Simulation summary

In0.625Ga0.375P/In0.5625Al0.4375P on InP(110) / HSE06+SOC / electron barrier from the first layer into the second: 0.405 eV / hole barrier from the first layer into the second: 0.199 eV / computed first layer's gap: 1.205 eV / computed second layer's gap: 1.809 eV
(11-23)-oriented B4 Fe3 O12 Tb1 surface (R32), top layer O, then 3 O, from the bulk band edges / HSE06 (remark: 4f levels left out) / surface ionization energy: 7.96 eV
NaMgFeF6 (P321) / r2SCAN+U shifted to the HSE06 gap / refractive index at long wavelengths: 1.44 / electronic permittivity: 2.07 / refractive index at 589 nm: 1.45 / birefringence at long wavelengths: 0.017 / birefringence at 589 nm: 0.018 / Abbe number: 56
CsMnCl3·2H2O (Pcca) / r2SCAN+U / mean Bader charge (Cs): 0.89 e / mean Bader charge (Mn): 1.51 e / mean Bader charge (O): -1.26 e / mean Bader charge (H): 0.61 e / mean Bader charge (Cl): -0.78 e
Ce1 Mn1 Rb1 Se3 (Cmcm) / r2SCAN+rVV10 / mean electron effective mass: 9.00 m_e
Pmna PdP2O6(010) on F-43m CdSe(110) / r2SCAN+rVV10 / shortest distance across: 2.26 Å
C12H19BO3 (P-1) / HSE06 / computed least direct gap: 4.87 eV / computed band gap with spin-orbit coupling: 4.79 eV
Bi2 Mg1 Ni2 Zr1 (I-42d) / r2SCAN shifted to the HSE06 gap+SOC / computed onset above band gap: 0.28 eV / onset of direct absorption at 10 per μm: 0.90 eV / direct absorption at 589 nm: 47 per μm / efficiency of an ideal solar cell 0.5 μm thick by direct absorption: 5.2 %
Ca1 Ge1 O5 Si1 (C2/c), Ge antisite on the Si site, in the growth that favours it most / r2SCAN with HSE06 band edges / formation energy with Fermi level in mid gap: 0.23 eV
Br4 F2 In2 Np1 (C2/m) / HSE06 / computed least direct gap: 2.36 eV
In1 Mg8 Pt2 (C2/m) / r2SCAN / interband ε2 (0.5 eV): 99 / interband ε2 (0.75 eV): 69 / interband ε2 (1 eV): 54 / interband ε2 (1.25 eV): 44 / interband ε2 (1.5 eV): 30 / interband ε2 (2 eV): 17
Pd2Bi3 (R-3c) / r2SCAN+rVV10 / shear modulus: 7.4 GPa / Young's modulus: 21.4 GPa / Poisson ratio: 0.46 / density: 11.1 g/cm³ / hydrostatic bulk modulus: 82.9 GPa / universal anisotropy index: 6.6
C12H14Br2N2PdS (P-1) / r2SCAN+rVV10 / electrons per atom (filled shells, C 2p): 2.9 / band centre from the valence band top (filled shells, C 2p): -5.16 eV / electrons per atom (filled shells, S 3p): 3.8 / band centre from the valence band top (filled shells, S 3p): -3.83 eV / electrons per atom (filled shells, Br 4p): 5.5 / band centre from the valence band top (filled shells, Br 4p): -1.14 eV
Ge1 Ru2 Sn1 (P4/mmm) / r2SCAN / reflectance (450 nm): 50 % / reflectance (550 nm): 55 % / reflectance (633 nm): 49 % / reflectance (650 nm): 48 %
C3 Na2 O2 (C2/c) / r2SCAN shifted to the HSE06 gap / onset of direct absorption at 1 per μm: 5.20 eV / computed onset above band gap: 0.11 eV / onset of direct absorption at 10 per μm: 5.62 eV / direct absorption at 589 nm: 0.00 per μm / efficiency of an ideal solar cell 0.5 μm thick by direct absorption: 0.0 %
B2 Ca3 O6 (P-1) / r2SCAN / bulk modulus: 91 GPa